| formula | space group | theory | result | measured |
|---|---|---|---|---|
| TaNbPt2 | Cmmm, no. 65 | PBEsol+SOC | electron-phonon coupling strength 0.34; share of the total EPC constant due to the three lowest-frequency phonon branches 30 %; superconducting Tc 0.00 K; Tc^aniso 0.13 K; Sommerfeld constant γ including the electron-phonon factor (1 + λ) 7.1 mJ/(K² mol of formula units); total density of states at EF (spin up + spin down) 0.56 per eV per atom | - |
| RhGe4 | P3121, no. 152 | r2SCAN meta-GGA | electron-phonon coupling strength 0.59; share of the total EPC constant due to the three lowest-frequency phonon branches 18 %; superconducting Tc 2.2 K; Tc^aniso 2.3 K; McMillan Tc 2.5 K; superconducting transition temperature from the Allen–Dynes formula 2.5 K | superconducting temperature 2.5 K (hexagonal) |